With r2SCAN, we obtain for InNaCs2Br5Cl [I4mm, no. 107] a cell volume V of 679.9 Å³, a number of formula units Z of 2 and a volume per atom of 34.00 Å³.

With SevenNet-0 (machine-learned potential), we obtain for SnHfMg2O6 [R3, no. 146] a cell volume V (hexagonal axes) of 349.1 Å³ and a number of atoms in the cell of 30.